Calculated properties

Calculations on rhombohedral RbK(NO3)2 (R3m) with r²SCAN yield a unit cell volume (hexagonal axes) of 489.9 Å³ and a number of formula units Z of 3.